DFT results

Formula	Symmetry	System	Theory	Remark	Result
Co(H2SeO3)2Cl2·2H2O	P21/c, No. 14	-	r2SCAN+U+rVV10	-	electron mass (along b) 9.4 m_e; electron mass (at 12° from a) 21 m_e
Pd5GeSb	P4/mmm	-	DFT-r2SCAN	-	absorption of a small sphere in water (400 to 700 nm) 18 μm²/μm³; absorption of a small sphere in water (700 to 1350 nm) 4.9 μm²/μm³
nickel polonide	P4/nmm, No. 129	-	r2SCAN with spin-orbit coupling, self-consistent	-	self-consistent anisotropy constant K in r2SCAN -2.88 MJ/m³; self-consistent anisotropy energy per magnetic atom in r2SCAN -0.809 meV
K2BaCr2O8	R-3m	-	DFT-HSE06	-	theoretical least direct gap 4.57 eV; theoretical band gap with spin-orbit coupling 4.39 eV
C12H8ClNO5S	P-1	-	r2SCAN+rVV10	-	mean Bader basin volume (C) 10.5 Å³; mean Bader basin volume (H) 6.2 Å³; mean Bader basin volume (O) 16.9 Å³; mean Bader basin volume (N) 7.0 Å³; mean Bader basin volume (S) 5.5 Å³; mean Bader basin volume (Cl) 31.1 Å³
Cs3Ca2At2Cl5	I4/mmm, No. 139	-	r2SCAN+rVV10 shifted to the HSE06 gap	-	onset of direct absorption at 1 per μm 4.84 eV; theoretical onset above band gap 0.03 eV; onset of direct absorption at 10 per μm 5.40 eV; direct absorption at 589 nm 0.00 per μm; efficiency of an ideal solar cell 0.5 μm thick by direct absorption 0.0 %
amorphous In82W18 oxide	-	-	r2SCAN+rVV10	a learned potential made the glass	density 7.05 g/cm³
La2RuGe	Amm2	-	DFT-HSE06	-	lowest optical phonon at the zone centre (negative if imaginary) 64.07 cm⁻¹
SrAg2SnSeS3	P1, No. 1	-	r2SCAN+rVV10	-	bulk modulus 44 GPa
La2PtGe3	Fmmm, No. 69	-	DFT-r2SCAN	-	resistivity times mean free path along worst axis 26.4 ×10⁻¹⁶ Ω m²
Zr3IrPd2	Cmmm	-	DFT-r2SCAN	-	mean Bader charge (Zr) 1.55 e; mean Bader charge (Ir) -2.07 e; mean Bader charge (Pd) -1.30 e
SrInTaO5	C2/c	holes	r2SCAN + spin-orbit coupling	-	Seebeck coefficient at 900 K (doping 1e+18 per cm³) 796 μV/K; Seebeck coefficient at 900 K (doping 1e+19 per cm³) 598 μV/K; Seebeck coefficient at 900 K (doping 1e+20 per cm³) 400 μV/K; Seebeck coefficient at 900 K (doping 1e+21 per cm³) 202 μV/K
K2BaPb2Te4	C2/m	-	DFT-PBEsol	-	energy of formation -0.85 eV per atom
Zn7S2Te5	R3m, No. 160	-	DFT-r2SCAN	-	volume 25.9 Å³ per atom
M'-type terbium tantalate	-	at T = 300 K	DFT-r2SCAN	-	cubic forces at classical thermal displacements percent of harmonic 14; four phonon percent of heat carrying phonons scattering 4; tunnelling percent of conductivity 4
SrCaPb2O6	R3	-	DFT-HSE06	-	energy of formation -1.72 eV per atom